Within HSE06 without spin-orbit coupling, at 300 K, tetragonal Cd$_{2}$OSe (I$\bar{4}$2d, No. 122) (carriers: holes) is found to have a hole density-of-states effective mass (HSE06, no SOC) of 2.38 mₑ.